First-principles data

formula & symmetry & system & theory & remark & result \\
\hline
C₂Ti₃V & No. 74 & (011) slab, terminated by C over 2 Ti & r2SCAN & - & site-projected magnetic moment of the outermost V atoms 0.09 μ_B \\
Al₂B₂CoMn₂ & No. 65 & (110) slab, terminated by Al over B & r2SCAN & - & site-projected magnetic moment of the outermost Mn atoms 3.31 μ_B; site-projected magnetic moment of the outermost Co atoms 0.86 μ_B \\
Ca₂CoO₆W & No. 14 & (101̄) slab, terminated by O over O & r2SCAN+U & - & site-projected magnetic moment of the outermost Co atoms 2.47 μ_B \\
NaO₆OsPr₂ & No. 14 & (010) slab, terminated by O over O and Pr & r2SCAN & 4f moments left out & site-projected magnetic moment of the outermost Os atoms 1.15 μ_B \\
Ge₃V₅ & No. 193 & (101̄0) slab, terminated by Ge over V & r2SCAN & - & site-projected magnetic moment of the outermost V atoms 1.30 μ_B \\
BrCe₃S₈Si₂ & No. 15 & (110) slab, terminated by a half-occupied layer of Br over Ce & r2SCAN & - & site-projected magnetic moment of the outermost Ce atoms 1.00 μ_B \\
O₄SnV & No. 65 & (010) slab, terminated by O over SnVO₂ & r2SCAN+U & - & site-projected magnetic moment of the outermost V atoms 0.77 μ_B \\
Cu₃O₄Sr & No. 65 & (111) slab, terminated by O over Cu, O and SrCu & r2SCAN & - & site-projected magnetic moment of the outermost Cu atoms 0.48 μ_B \\
CuO₆Ru₂ & No. 136 & (001) slab, terminated by RuO₂ over CuO₂ & r2SCAN & - & site-projected magnetic moment of the outermost Ru atoms 0.07 μ_B; site-projected magnetic moment of the outermost Cu atoms 0.46 μ_B \\
ZrAg2 & I4/mmm & (101) surface, ending in half a plane of Zr over Ag & r2SCAN & - & site-projected magnetic moment of the outermost Zr atoms 0.77 μ_B \\
ScMoF6 & Fm-3m & (100) surface, ending in half a plane of F over ScMoF4 and 2 F & r2SCAN+U & - & site-projected magnetic moment of the outermost Mo atoms 1.52 μ_B \\
B₃Mn₂ & No. 63 & (001) slab, terminated by B3Mn2 over B3Mn2 & r2SCAN & - & site-projected magnetic moment of the outermost Mn atoms 3.20 μ_B \\
HfO₅SrV & No. 15 & (100) slab, terminated by O over O and SrHfVO & r2SCAN+U & - & site-projected magnetic moment of the outermost V atoms 0.68 μ_B \\
CaCuO₄Rh & No. 74 & (101) slab, terminated by a half-occupied layer of Cu over Ca & r2SCAN & - & site-projected magnetic moment of the outermost Cu atoms 0.36 μ_B \\
B₂CoO₆Sr₂ & No. 12 & (112̄) slab, terminated by O over O and Sr & r2SCAN+U & - & site-projected magnetic moment of the outermost Co atoms 2.54 μ_B \\
CoB2S4O16 & P21/c & (10-2) surface, ending in half a plane of O over half a plane of O and S & r2SCAN+U & - & site-projected magnetic moment of the outermost Co atoms 2.60 μ_B \\
TiFePt2 & I4/mmm & (112) surface, ending in TiFePt2 over TiFePt2 & r2SCAN & - & site-projected magnetic moment of the outermost Ti atoms 0.37 μ_B; site-projected magnetic moment of the outermost Fe atoms 3.30 μ_B \\
MnP-type AsCo & - & (011) slab, terminated by As over Co & r2SCAN & - & site-projected magnetic moment of the outermost Co atoms 0.05 μ_B \\
α-Cl₃Gd₂N & - & (010) slab, terminated by 0.5 Cl (out of NCl) over Gd, Cl, NCl₀.₅ (out of NCl) and Cl & r2SCAN & - & site-projected magnetic moment of the outermost Gd atoms 6.83 μ_B \\